First-principles data

r2SCAN + spin-orbit coupling predicts that electrons in Mg3CdTe4 (P-43m) has a thermoelectric power at room temperature and a carrier density of 1e+18 cm⁻³ of -284 μV K⁻¹, a thermoelectric power at room temperature and a carrier density of 1e+19 cm⁻³ of -116 μV K⁻¹ and a thermoelectric power at room temperature and a carrier density of 1e+20 cm⁻³ of -47 μV K⁻¹.
HSE06 + spin-orbit coupling predicts that electron carriers in barium triselenide (P-421m, #113) has a thermoelectric power at room temperature and a carrier density of 1e+18 cm⁻³ of -460 μV K⁻¹, a thermoelectric power at room temperature and a carrier density of 1e+19 cm⁻³ of -267 μV K⁻¹, a thermoelectric power at room temperature and a carrier density of 1e+20 cm⁻³ of -108 μV K⁻¹ and a thermoelectric power at room temperature and a carrier density of 1e+21 cm⁻³ of -56 μV K⁻¹.
r2SCAN + spin-orbit coupling predicts that electron carriers in Ba(C2H2O4)(C2O4)·2H2O (C2/c, #15) (remark: The electrons are so heavy that they may hop rather than move in bands, which the calculation assumes) has a thermoelectric power at room temperature and a carrier density of 1e+18 cm⁻³ of -776 μV K⁻¹, a thermoelectric power at room temperature and a carrier density of 1e+19 cm⁻³ of -578 μV K⁻¹, a thermoelectric power at room temperature and a carrier density of 1e+20 cm⁻³ of -379 μV K⁻¹ and a thermoelectric power at room temperature and a carrier density of 1e+21 cm⁻³ of -174 μV K⁻¹.
HSE06 + spin-orbit coupling gives hole transport in Zn3HgSe4 (Pmn21, #31) a thermoelectric power at room temperature and a carrier density of 1e+18 cm⁻³ of 446 μV K⁻¹, a thermoelectric power at room temperature and a carrier density of 1e+19 cm⁻³ of 262 μV K⁻¹, a thermoelectric power at room temperature and a carrier density of 1e+20 cm⁻³ of 126 μV K⁻¹ and a thermoelectric power at room temperature and a carrier density of 1e+21 cm⁻³ of 40 μV K⁻¹.
r2SCAN + spin-orbit coupling gives hole transport in PdPb2Br6 (P21/c, #14) (remark: The undoped crystal's own electrons and holes change the coefficient by 10 μV/K or more up to 10¹⁸ per cm³ at 900 K, and the second set's often at heavier doping and lower temperature too. Those values hang on the gap, and on giving electrons and holes the same relaxation time. r2SCAN usually makes a gap too narrow. HSE06 gives these bands a gap of 2.34 eV) a thermoelectric power at room temperature and a carrier density of 1e+18 cm⁻³ of 701 μV K⁻¹, a thermoelectric power at room temperature and a carrier density of 1e+19 cm⁻³ of 502 μV K⁻¹, a thermoelectric power at room temperature and a carrier density of 1e+20 cm⁻³ of 303 μV K⁻¹ and a thermoelectric power at room temperature and a carrier density of 1e+21 cm⁻³ of 100 μV K⁻¹.
HSE06 + spin-orbit coupling predicts that hole transport in La3SbO7 (Cmcm, #63) has a thermoelectric power at room temperature and a carrier density of 1e+18 cm⁻³ of 605 μV K⁻¹, a thermoelectric power at room temperature and a carrier density of 1e+19 cm⁻³ of 407 μV K⁻¹, a thermoelectric power at room temperature and a carrier density of 1e+20 cm⁻³ of 216 μV K⁻¹ and a thermoelectric power at room temperature and a carrier density of 1e+21 cm⁻³ of 74 μV K⁻¹.
r2SCAN + spin-orbit coupling gives holes in YBiV2O8 (I-4m2) a thermoelectric power at room temperature and a carrier density of 1e+18 cm⁻³ of 593 μV K⁻¹, a thermoelectric power at room temperature and a carrier density of 1e+19 cm⁻³ of 396 μV K⁻¹, a thermoelectric power at room temperature and a carrier density of 1e+20 cm⁻³ of 208 μV K⁻¹ and a thermoelectric power at room temperature and a carrier density of 1e+21 cm⁻³ of 66 μV K⁻¹.
r2SCAN + spin-orbit coupling predicts that hole transport in SnHgCu2Se3S (Cm, #8) (remark: The undoped crystal's own electrons and holes change the coefficient by 10 μV/K or more up to 10¹⁹ per cm³ at 300 K, up to 10²⁰ at 600 K and up to 10²⁰ at 900 K, and the second set's often at heavier doping and lower temperature too. Those values, of which some even have their sign reversed, hang on the gap, and on giving electrons and holes the same relaxation time. r2SCAN can close a real gap. HSE06 gives these bands a gap of 0.40 eV) has a thermoelectric power at room temperature and a carrier density of 1e+18 cm⁻³ of -44 μV K⁻¹, a thermoelectric power at room temperature and a carrier density of 1e+19 cm⁻³ of 98 μV K⁻¹, a thermoelectric power at room temperature and a carrier density of 1e+20 cm⁻³ of 174 μV K⁻¹ and a thermoelectric power at room temperature and a carrier density of 1e+21 cm⁻³ of 63 μV K⁻¹.
HSE06 + spin-orbit coupling predicts that hole transport in ZnH2C4O4 (C2/c, #15) has a thermoelectric power at room temperature and a carrier density of 1e+18 cm⁻³ of 701 μV K⁻¹, a thermoelectric power at room temperature and a carrier density of 1e+19 cm⁻³ of 503 μV K⁻¹ and a thermoelectric power at room temperature and a carrier density of 1e+20 cm⁻³ of 306 μV K⁻¹.
HSE06 + spin-orbit coupling gives holes in LuOBr (P4/nmm) a thermoelectric power at room temperature and a carrier density of 1e+18 cm⁻³ of 558 μV K⁻¹, a thermoelectric power at room temperature and a carrier density of 1e+19 cm⁻³ of 364 μV K⁻¹, a thermoelectric power at room temperature and a carrier density of 1e+20 cm⁻³ of 191 μV K⁻¹ and a thermoelectric power at room temperature and a carrier density of 1e+21 cm⁻³ of 73 μV K⁻¹.
HSE06 + spin-orbit coupling predicts that electrons in Zn5Te4Se (P3m1) has a thermoelectric power at room temperature and a carrier density of 1e+18 cm⁻³ of -292 μV K⁻¹, a thermoelectric power at room temperature and a carrier density of 1e+19 cm⁻³ of -114 μV K⁻¹ and a thermoelectric power at room temperature and a carrier density of 1e+20 cm⁻³ of -16 μV K⁻¹.
HSE06 + spin-orbit coupling predicts that holes in HfTi2Pd4As4 (Pm) has a thermoelectric power at room temperature and a carrier density of 1e+18 cm⁻³ of 3 μV K⁻¹, a thermoelectric power at room temperature and a carrier density of 1e+19 cm⁻³ of 3 μV K⁻¹, a thermoelectric power at room temperature and a carrier density of 1e+20 cm⁻³ of 5 μV K⁻¹ and a thermoelectric power at room temperature and a carrier density of 1e+21 cm⁻³ of 30 μV K⁻¹.
r2SCAN + spin-orbit coupling predicts that hole transport in Sn4IrLi (I4/mcm, #140) (remark: The undoped crystal's own electrons and holes change the coefficient by 10 μV/K or more up to 10²¹ per cm³ at 300 K, up to 10²¹ at 600 K and up to 10²¹ at 900 K, and the second set's often at heavier doping and lower temperature too. Those values, of which some even have their sign reversed, hang on the overlap, and on giving electrons and holes the same relaxation time. HSE06 gives these bands no gap) has a thermoelectric power at room temperature and a carrier density of 1e+18 cm⁻³ of -21 μV K⁻¹, a thermoelectric power at room temperature and a carrier density of 1e+19 cm⁻³ of -20 μV K⁻¹, a thermoelectric power at room temperature and a carrier density of 1e+20 cm⁻³ of -15 μV K⁻¹ and a thermoelectric power at room temperature and a carrier density of 1e+21 cm⁻³ of 25 μV K⁻¹.
HSE06 + spin-orbit coupling gives electron carriers in AlBiO3 (R3m, #160) a thermoelectric power at room temperature and a carrier density of 1e+18 cm⁻³ of -472 μV K⁻¹, a thermoelectric power at room temperature and a carrier density of 1e+19 cm⁻³ of -275 μV K⁻¹, a thermoelectric power at room temperature and a carrier density of 1e+20 cm⁻³ of -103 μV K⁻¹ and a thermoelectric power at room temperature and a carrier density of 1e+21 cm⁻³ of -25 μV K⁻¹.
HSE06 + spin-orbit coupling gives hole transport in LiK2BO3 (C2, #5) (remark: The holes are so heavy that they may hop rather than move in bands, which the calculation assumes) a thermoelectric power at room temperature and a carrier density of 1e+18 cm⁻³ of 792 μV K⁻¹, a thermoelectric power at room temperature and a carrier density of 1e+19 cm⁻³ of 594 μV K⁻¹, a thermoelectric power at room temperature and a carrier density of 1e+20 cm⁻³ of 395 μV K⁻¹ and a thermoelectric power at room temperature and a carrier density of 1e+21 cm⁻³ of 194 μV K⁻¹.
HSE06 + spin-orbit coupling gives electron carriers in ZrInCuSe2S (Cmcm, #63) a thermoelectric power at room temperature and a carrier density of 1e+18 cm⁻³ of -525 μV K⁻¹, a thermoelectric power at room temperature and a carrier density of 1e+19 cm⁻³ of -337 μV K⁻¹, a thermoelectric power at room temperature and a carrier density of 1e+20 cm⁻³ of -189 μV K⁻¹ and a thermoelectric power at room temperature and a carrier density of 1e+21 cm⁻³ of -44 μV K⁻¹.
HSE06 + spin-orbit coupling predicts that electron carriers in sodium tellurate (Pbcn, #60) has a thermoelectric power at room temperature and a carrier density of 1e+18 cm⁻³ of -408 μV K⁻¹, a thermoelectric power at room temperature and a carrier density of 1e+19 cm⁻³ of -217 μV K⁻¹ and a thermoelectric power at room temperature and a carrier density of 1e+20 cm⁻³ of -76 μV K⁻¹.
r2SCAN + spin-orbit coupling predicts that hole transport in Zn4P6N12S (I-43m, #217) has a thermoelectric power at room temperature and a carrier density of 1e+18 cm⁻³ of 747 μV K⁻¹, a thermoelectric power at room temperature and a carrier density of 1e+19 cm⁻³ of 549 μV K⁻¹, a thermoelectric power at room temperature and a carrier density of 1e+20 cm⁻³ of 351 μV K⁻¹ and a thermoelectric power at room temperature and a carrier density of 1e+21 cm⁻³ of 156 μV K⁻¹.
r2SCAN + spin-orbit coupling gives electron carriers in beta-lanthanum scandium borate (R32, #155) (remark: The electrons are so heavy that they may hop rather than move in bands, which the calculation assumes) a thermoelectric power at room temperature and a carrier density of 1e+18 cm⁻³ of -836 μV K⁻¹, a thermoelectric power at room temperature and a carrier density of 1e+19 cm⁻³ of -638 μV K⁻¹, a thermoelectric power at room temperature and a carrier density of 1e+20 cm⁻³ of -440 μV K⁻¹ and a thermoelectric power at room temperature and a carrier density of 1e+21 cm⁻³ of -242 μV K⁻¹.
HSE06 + spin-orbit coupling gives electron carriers in Mg3Cs4H10 (Cmce, #64) a thermoelectric power at room temperature and a carrier density of 1e+18 cm⁻³ of -480 μV K⁻¹, a thermoelectric power at room temperature and a carrier density of 1e+19 cm⁻³ of -286 μV K⁻¹, a thermoelectric power at room temperature and a carrier density of 1e+20 cm⁻³ of -121 μV K⁻¹ and a thermoelectric power at room temperature and a carrier density of 1e+21 cm⁻³ of -39 μV K⁻¹.
r2SCAN + spin-orbit coupling predicts that hole transport in tetragonal BTO has a thermoelectric power at room temperature and a carrier density of 1e+18 cm⁻³ of 644 μV K⁻¹, a thermoelectric power at room temperature and a carrier density of 1e+19 cm⁻³ of 446 μV K⁻¹, a thermoelectric power at room temperature and a carrier density of 1e+20 cm⁻³ of 251 μV K⁻¹ and a thermoelectric power at room temperature and a carrier density of 1e+21 cm⁻³ of 78 μV K⁻¹.
HSE06 + spin-orbit coupling predicts that electron carriers in wurtzite-derived MoZn3N4 has a thermoelectric power at room temperature and a carrier density of 1e+18 cm⁻³ of -692 μV K⁻¹, a thermoelectric power at room temperature and a carrier density of 1e+19 cm⁻³ of -494 μV K⁻¹, a thermoelectric power at room temperature and a carrier density of 1e+20 cm⁻³ of -300 μV K⁻¹ and a thermoelectric power at room temperature and a carrier density of 1e+21 cm⁻³ of -125 μV K⁻¹.
r2SCAN + spin-orbit coupling predicts that electron carriers in Ge5Te4Se (C2/m, #12) (remark: The undoped crystal's own electrons and holes change the coefficient by 10 μV/K or more up to 10¹⁸ per cm³ at 300 K, up to 10¹⁹ at 600 K and up to 10²⁰ at 900 K, and the second set's often at heavier doping and lower temperature too. Those values, of which some even have their sign reversed, hang on the gap, and on giving electrons and holes the same relaxation time. r2SCAN usually makes a gap too narrow. HSE06 gives these bands a gap of 0.28 eV) has a thermoelectric power at room temperature and a carrier density of 1e+20 cm⁻³ of -124 μV K⁻¹ and a thermoelectric power at room temperature and a carrier density of 1e+21 cm⁻³ of -56 μV K⁻¹.
r2SCAN + spin-orbit coupling predicts that holes in CaBO2(OH) (P21/c) has a thermoelectric power at room temperature and a carrier density of 1e+18 cm⁻³ of 726 μV K⁻¹, a thermoelectric power at room temperature and a carrier density of 1e+19 cm⁻³ of 528 μV K⁻¹, a thermoelectric power at room temperature and a carrier density of 1e+20 cm⁻³ of 331 μV K⁻¹ and a thermoelectric power at room temperature and a carrier density of 1e+21 cm⁻³ of 149 μV K⁻¹.
r2SCAN + spin-orbit coupling gives electrons in HoVO4 (I41/amd) a thermoelectric power at room temperature and a carrier density of 1e+18 cm⁻³ of -516 μV K⁻¹, a thermoelectric power at room temperature and a carrier density of 1e+19 cm⁻³ of -320 μV K⁻¹, a thermoelectric power at room temperature and a carrier density of 1e+20 cm⁻³ of -141 μV K⁻¹ and a thermoelectric power at room temperature and a carrier density of 1e+21 cm⁻³ of -38 μV K⁻¹.
r2SCAN + spin-orbit coupling gives hole transport in SrGeOSe2 (P212121, #19) a thermoelectric power at room temperature and a carrier density of 1e+18 cm⁻³ of 510 μV K⁻¹, a thermoelectric power at room temperature and a carrier density of 1e+19 cm⁻³ of 315 μV K⁻¹, a thermoelectric power at room temperature and a carrier density of 1e+20 cm⁻³ of 143 μV K⁻¹ and a thermoelectric power at room temperature and a carrier density of 1e+21 cm⁻³ of 50 μV K⁻¹.
r2SCAN + spin-orbit coupling predicts that hole transport in calcium metaborate dihydrate (C2/c, #15) has a thermoelectric power at room temperature and a carrier density of 1e+18 cm⁻³ of 714 μV K⁻¹, a thermoelectric power at room temperature and a carrier density of 1e+19 cm⁻³ of 516 μV K⁻¹, a thermoelectric power at room temperature and a carrier density of 1e+20 cm⁻³ of 321 μV K⁻¹ and a thermoelectric power at room temperature and a carrier density of 1e+21 cm⁻³ of 149 μV K⁻¹.
r2SCAN + spin-orbit coupling gives hole transport in olivine-type Mg2GeS4 a thermoelectric power at room temperature and a carrier density of 1e+18 cm⁻³ of 574 μV K⁻¹, a thermoelectric power at room temperature and a carrier density of 1e+19 cm⁻³ of 379 μV K⁻¹, a thermoelectric power at room temperature and a carrier density of 1e+20 cm⁻³ of 208 μV K⁻¹ and a thermoelectric power at room temperature and a carrier density of 1e+21 cm⁻³ of 90 μV K⁻¹.
r2SCAN + spin-orbit coupling predicts that electron carriers in zinc chromate (Cmcm, #63) has a thermoelectric power at room temperature and a carrier density of 1e+18 cm⁻³ of -625 μV K⁻¹, a thermoelectric power at room temperature and a carrier density of 1e+19 cm⁻³ of -427 μV K⁻¹, a thermoelectric power at room temperature and a carrier density of 1e+20 cm⁻³ of -238 μV K⁻¹ and a thermoelectric power at room temperature and a carrier density of 1e+21 cm⁻³ of -105 μV K⁻¹.
r2SCAN + spin-orbit coupling predicts that holes in TlZrF5 (P21/c) has a thermoelectric power at room temperature and a carrier density of 1e+18 cm⁻³ of 623 μV K⁻¹, a thermoelectric power at room temperature and a carrier density of 1e+19 cm⁻³ of 426 μV K⁻¹, a thermoelectric power at room temperature and a carrier density of 1e+20 cm⁻³ of 233 μV K⁻¹ and a thermoelectric power at room temperature and a carrier density of 1e+21 cm⁻³ of 72 μV K⁻¹.
r2SCAN + spin-orbit coupling gives holes in Na3LiP2O7 (C2221) (remark: The holes are so heavy that they may hop rather than move in bands, which the calculation assumes) a thermoelectric power at room temperature and a carrier density of 1e+18 cm⁻³ of 744 μV K⁻¹, a thermoelectric power at room temperature and a carrier density of 1e+19 cm⁻³ of 546 μV K⁻¹, a thermoelectric power at room temperature and a carrier density of 1e+20 cm⁻³ of 349 μV K⁻¹ and a thermoelectric power at room temperature and a carrier density of 1e+21 cm⁻³ of 165 μV K⁻¹.
r2SCAN + spin-orbit coupling gives electron carriers in post-titanite CaGe2O5 a thermoelectric power at room temperature and a carrier density of 1e+18 cm⁻³ of -351 μV K⁻¹, a thermoelectric power at room temperature and a carrier density of 1e+19 cm⁻³ of -166 μV K⁻¹ and a thermoelectric power at room temperature and a carrier density of 1e+20 cm⁻³ of -47 μV K⁻¹.